Computed values

[r²SCAN, against HSE06's band edges] CdGaON (Pca21), C on N's site: defect emission peak energy = 0.91 eV, classical barrier for nonradiative carrier capture = 0.55 eV